DFT results

Task: estimate the DFT (PBE) result for copper indium sulfide (CuInS2) (P6_3/mmc).
Answer: unit cell volume (8 atoms) 188.7 Å³

Task: estimate the PBE+D3 result for rock-salt VO (Fm-3m).
Answer: unit cell volume (8 atoms) 71.36 Å³ and volume per atom 8.920 Å³

Task: estimate the r2SCAN meta-GGA result for VSc2B5 (Cmcm).
Answer: unit cell volume (Z = 4) 311.7 Å³ and volume per atom 9.740 Å³

Task: estimate the optB86b-vdW result for Mo2SiSe2S4 (P-3m1).
Answer: unit cell volume (Z = 1) 169.5 Å³

Task: estimate the PET-OMat-S (machine-learned potential) result for CuNiSrSi (P-6m2).
Answer: unit cell volume (Z = 2) 153.2 Å³ and volume per atom 19.15 Å³

Q: What does r2SCAN meta-GGA give for samarium oxysulfide (Sm2O2S) (P-3m1)?
A: The unit cell volume is 88.55 Å³ and the number of formula units Z is 1.

Q: What does r2SCAN meta-GGA give for Ti4Sr4O11 (Pmm2)?
A: The unit cell volume is 239.8 Å³, the number of atoms in the cell is 19 and the volume per atom is 12.62 Å³.

Q: What does SevenNet-0+D3(BJ) (machine-learned potential) give for TiHf4S5Se5 (P3m1)?
A: The unit cell volume is 329.3 Å³ and the number of formula units Z is 1.

Q: What does DFT-LDA give for AuNiMoTi (P4mm)?
A: The unit cell volume is 56.69 Å³ and the number of atoms in the cell is 4.

Task: estimate the HSE06 hybrid DFT result for NiMg4Cu4O9 (Cm).
Answer: unit cell volume (36 atoms) 347.4 Å³

Q: What does DFT (PBE) give for Sn2GeC (P-4m2)?
A: The unit cell volume (4 atoms) is 89.91 Å³.

Q: What does vdW-DF-cx give for 3R-ZrCl2 (R3m)?
A: The unit cell volume (hexagonal axes) is 191.3 Å³, the number of atoms in the cell is 9 and the volume per atom is 21.26 Å³.

Q: What does r2SCAN meta-GGA give for bismuth trifluoride (BiF3) (R-3c)?
A: The unit cell volume (hexagonal axes, 24 atoms) is 553.9 Å³.

Q: What does optB88-vdW give for TaW2MoAs4 (Amm2)?
A: The unit cell volume is 271.8 Å³ and the number of atoms in the cell is 16.

Q: What does r2SCAN meta-GGA give for TiZr30CrO15N33 (P1)?
A: The unit cell volume (Z = 1) is 1033 Å³ and the volume per atom is 12.91 Å³.

Q: What does MACE-MPA-0 (machine-learned potential) give for Li2MnO2 (Immm) (remark: not the ground state; doubtful: it relaxed to a cell whose proportions differ from the given one's by over 8%)?
A: The unit cell volume is 109.0 Å³ and the number of formula units Z is 2.